Computed values

With r2SCAN+rVV10 with HSE06 band edges, we obtain for F-43m InSb(110) on Fd-3m Si(111), fit 4 a valence offset (film less substrate) of 0.0789 eV and a conduction offset (film less substrate) of -0.948 eV. When the interface of Si with InSb is measured, the valence band offset is 0 eV (in size, (110) face, amorphous Si on InSb(110), photoemission) and the conduction band offset is 0.94 eV (Si's edge is the higher, (110) face, amorphous Si on InSb(110), photoemission).